Researchers measured Tb2Hf2O7 (pyrochlore, Fd-3m, Z = 8) and found that its cell volume is 1141 Å³, or 12.97 Å³ per atom.